DFT results

CsRb3Pt2Bi2Sb2 [Cm], 2 + 2 superlattice
functional: HSE06
average distance between Bi and its 3 nearest neighbours: 2.817 Å
average distance between Sb and its 3 nearest neighbours: 2.704 Å